Na2UF6 (Immm): calculated and measured properties

Density. Calculations give 5.264 g/cm³ with DFT-PBEsol, 5.3 g/cm³ with r2SCAN+U and 5.31 g/cm³ with DFT-r2SCAN. Experiment gives 5.06 g/cm³ (γ, orthorhombic, X-ray diffraction).